Computed values

Sr3La4Te8 in C2/m by r2SCAN+rVV10 → volume of the conventional unit cell 1111 Å³, number of formula units Z 2
WNb₃SSe₇ in P3m1, no. 156 by GFN1-xTB (tight binding) (remark: doubtful: it relaxed to a cell whose proportions differ from the given one's by over 8%) → volume of the conventional unit cell (Z = 1) 213.7 Å³
Sr₂Pd₃Bi₄ in Fmmm, no. 69 by r2SCAN+rVV10 → volume of the conventional unit cell 957.2 Å³, number of atoms in the cell 36
FeB (iron monoboride) in I4₁/amd, no. 141 by r2SCAN → volume of the conventional unit cell 130.2 Å³, number of atoms in the cell 16
Ca4ZnO5 in I4/m by PBE → volume of the conventional unit cell 266.0 Å³, number of atoms in the cell 20, volume per atom 13.30 Å³
In2GaBSb4 in Pm by r2SCAN → volume of the conventional unit cell (Z = 1) 232.2 Å³, volume per atom 29.02 Å³
Si₇C₄Ge₃ in R3m, no. 160 by rev-vdW-DF2 → volume of the conventional unit cell (hexagonal axes) 603.8 Å³, number of atoms in the cell 42, volume per atom 14.38 Å³
Cd₄SeTe₃ in P3m1, no. 156 by bond-order (force field) → volume of the conventional unit cell 258.6 Å³, number of atoms in the cell 8